Computed values

Q: What does r²SCAN give for a (010)-oriented surface of orthorhombic Ga3 Sb3 Ti10 (space group Fmm2, orthorhombic)?
A: The surface energy per unit area is 1.8 J/m^2.

Task: estimate the r²SCAN result for orthorhombic Ga11 La3 (space group Immm, orthorhombic).
Answer: number of 5d electrons per lanthanum atom in filled states 2.2, mean energy of the filled lanthanum 5d states measured from the Fermi level -2.72 eV, number of 4f electrons per lanthanum atom in filled states 0.2, mean energy of the filled lanthanum 4f states measured from the Fermi level -1.63 eV, number of 4s electrons per gallium atom in filled states 1.1 and mean energy of the filled gallium 4s states measured from the Fermi level -6.46 eV

Task: estimate the r²SCAN result for a-Ge₂₉As₁₂Te₅₉ (remark: a learned potential made the glass).
Answer: εs 24.800

Task: estimate the r²SCAN+rVV10 result for amorphous Ta54Ge26Ti20 oxide (remark: a learned potential made the glass).
Answer: vibrational specific heat (harmonic, T = 100 K) 0.152 J/(g K), vibrational specific heat (harmonic, T = 150 K) 0.226 J/(g K), vibrational specific heat (harmonic, T = 200 K) 0.284 J/(g K), vibrational specific heat (harmonic, T = 250 K) 0.329 J/(g K), vibrational specific heat (harmonic, T = 300 K) 0.363 J/(g K) and vibrational specific heat (harmonic, T = 400 K) 0.409 J/(g K)

Task: estimate the r²SCAN+rVV10 result for tetragonal Ag2 Ba1 S1 Se1 (space group I4cm, tetragonal) (remark: has imaginary modes; without LO-TO splitting).
Answer: highest phonon wavenumber at q = 0 (without LO–TO splitting) 261 cm⁻¹

Task: estimate the r²SCAN+rVV10 result for trigonal Pt1 S3 Te1 Zr1 (space group P3m1, trigonal) (on the lattice of ZrHfS3Te).
Answer: lowest optical phonon frequency at Γ (imaginary shown as negative) 14.22 cm⁻¹

Q: What does r²SCAN give for UVN2 (space group Pnma)?
A: The mean Bader atomic volume of uranium is 15.8 Å³, the mean Bader atomic volume of vanadium is 9.3 Å³ and the mean Bader atomic volume of nitrogen is 10.5 Å³.

Task: estimate the r²SCAN result for orthorhombic Ni1 Pa1 S3 Tl1 (space group Cmcm, orthorhombic).
Answer: effective mass of electrons along the crystallographic a axis 4.2 m_e, c-axis electron effective mass 13 m_e and electron effective mass along the b axis 21 m_e